Calculated properties

PBEsol predicts that HfZrAlSi (space group Amm2) has a shear modulus of 78 GPa and a Young's modulus of 196 GPa.
r²SCAN predicts that MnIr5 (space group Cmmm) (remark: metallic, and in good metals electrons carry most of the heat) has an electronic thermal conductivity by Wiedemann Franz at 300 K (PBEsol) of 67 W/(m K), a bulk over shear modulus of 1.58, a longitudinal sound speed of 5.31 km/s, a transverse sound speed of 3.11 km/s, a mean sound speed of 3.45 km/s, a Debye temperature of 426 K and a minimum lattice thermal conductivity of 1.1 W/(m K).
r²SCAN gives YScZn4 (space group P6/mmm) an elastic constant (C11) of 183 GPa, an elastic constant (C12) of 43.1 GPa, an elastic constant (C13) of 41.7 GPa, an elastic constant (C33) of 124 GPa and an elastic constant (C44) of 47.9 GPa.
r2SCAN+rVV10 gives a-Si0.57Al0.43O1.53N0.17 (remark: a learned potential made the glass; this method failed its lab check; its conductivities tend to be low) a Allen-Feldman thermal conductivity (100 K) of 0.470 W/(m K), a Allen-Feldman thermal conductivity (150 K) of 0.698 W/(m K), a Allen-Feldman thermal conductivity (200 K) of 0.865 W/(m K), a Allen-Feldman thermal conductivity (250 K) of 0.987 W/(m K), a Allen-Feldman thermal conductivity (400 K) of 1.20 W/(m K) and a Allen-Feldman thermal conductivity (500 K) of 1.27 W/(m K).
r²SCAN gives V5FeIr4 (space group P4/mmm) a calculated band gap of 0.00 eV.
r²SCAN predicts that the (10-11) surface plane of Zr2Ge (space group P-62m) has a surface energy of 1.98 J/m2.
r²SCAN gives Sc3CoZn (space group Fmmm) an elastic constant (C11) of 169 GPa, an elastic constant (C12) of 38.2 GPa, an elastic constant (C13) of 39.3 GPa, an elastic constant (C22) of 114 GPa, an elastic constant (C23) of 55.0 GPa and an elastic constant (C33) of 135 GPa.
r²SCAN predicts that ZrNiIrSn (space group F-43m) has a wavelength (dip in reflectance) of 480 nm and a reflectance (dip in reflectance) of 40 %.
r2SCAN+rVV10 with HSE06 band edges predicts that substitutional Fe on the Ga site in ordered Ga0.25Al0.75Sb (space group P-43m) (in the growth that favours it most) has a formation energy with Fermi level at valence band top (charge +1) of 1.94 eV, a formation energy with Fermi level at valence band top (charge 0) of 1.55 eV, a formation energy with Fermi level at valence band top (charge -1) of 2.07 eV and a formation energy with Fermi level at valence band top (charge -2) of 3.51 eV.
PBEsol gives WMo6 (space group R-3m) a lowest optical phonon at the zone centre (negative if imaginary) of 153.8 cm⁻¹, a resistivity from phonons at 300 K (in the basal plane) of 5.846 μΩ cm, a resistivity from phonons at 300 K (along c) of 5.923 μΩ cm, an electron-phonon coupling constant λ of 0.401 and an electrons' mean free path at 300 K of 12.54 nm.
r2SCAN+SOC predicts that free holes in SrSn2As2 (space group R-3m) (remark: The undoped crystal's own electrons and holes change the coefficient by 10 μV/K or more up to 10¹⁹ per cm³ at 300 K, up to 10²⁰ at 600 K and up to 10²⁰ at 900 K, and the second set's often at heavier doping and lower temperature too. Those values, of which some even have their sign reversed, hang on the gap, and on giving electrons and holes the same relaxation time. r2SCAN usually makes a gap too narrow. HSE06 gives these bands a gap of 0.03 eV) has a Seebeck coefficient at 600 K (doping 1e+18 per cm³) of -84 μV/K, a Seebeck coefficient at 600 K (doping 1e+19 per cm³) of -39 μV/K and a Seebeck coefficient at 600 K (doping 1e+20 per cm³) of 126 μV/K.
r2SCAN+U gives CaZn3Fe8O16 (space group C2) a volume of 11.0 Å³/atom.
r²SCAN gives LaPt2P2 (space group P4/nmm) a colour CIELAB (L*) of 71, a colour CIELAB (a*) of 2, a colour CIELAB (b*) of 0.00 and a colour CIELAB (C*) of 2.
optB88-vdW predicts that ordered TiMoS2.5Se1.5 (space group P3m1) (+1.12% shear strain between [11-20] and [1-100]) has a calculated band gap of 0.00 eV.
r²SCAN gives ScNi4Pt (space group F-43m) an absorption of a small sphere in water (400 to 700 nm) of 16 μm²/μm³ and an absorption of a small sphere in water (700 to 1350 nm) of 3.6 μm²/μm³.
HSE06 gives NbSe2 (space group P63mc) a sizes of the largest moments within atomic spheres (Nb) of 0.61 μB.